DFT results

CoGeS [P21] by r2SCAN -> m*_DOS (electrons) 9.2 m_e, effective density of states in the conduction band at 300 K 7e+20 cm^-3, spacing of the two lowest CBs 0.00 eV, hole effective mass mh* 1.1 m_e, mdh* 1.9 m_e, effective density of states at the valence band edge at 300 K 6.6e+19 cm^-3
LaIrF7 [P21/c] by r2SCAN -> rms vibrational amplitude of lanthanum along a single axis at T = 0 K 0.034 Å, rms vibrational amplitude of iridium along a single axis at T = 0 K 0.030 Å, rms vibrational amplitude of fluorine along a single axis at T = 0 K 0.069 Å